DFT results

Compound	Symmetry	Method	Result
YAgBi2	#129	r2SCAN	unit-cell volume (Z = 2) 211.6 Å³
MgSc2SiSe6	#148	r2SCAN	unit-cell volume (hexagonal axes) 684.0 Å³; number of formula units Z 3; volume per atom 22.80 Å³
AgSbTeS	#160	vdW-DF3-opt2	unit-cell volume (hexagonal axes, 12 atoms) 291.7 Å³
TiPtGa	#194	PBEsol	unit-cell volume (6 atoms) 89.60 Å³; volume per atom 14.93 Å³
CsSrI3	#123	rev-vdW-DF2	unit-cell volume (Z = 1) 234.1 Å³
YScV2Si4S4	#107	SevenNet-0 (machine-learned potential)	unit-cell volume (24 atoms) 401.4 Å³
LiZnMn2Se4	#82	PBE	unit-cell volume (Z = 2) 381.0 Å³; volume per atom 23.81 Å³
Mg2CrTaN4	P2/m	PBEsol	unit-cell volume (Z = 1) 78.44 Å³
Eu3Ga2	#15	r2SCAN	unit-cell volume 570.2 Å³; number of formula units Z 4
WCoGe	P-62m	PET-OMat-S (machine-learned potential)	unit-cell volume (9 atoms) 121.7 Å³; volume per atom 13.52 Å³
PuCuZnP2	P3m1	r2SCAN	unit-cell volume (5 atoms) 90.65 Å³
ScGeNbO6	#60	r2SCAN	unit-cell volume 389.5 Å³; number of formula units Z 4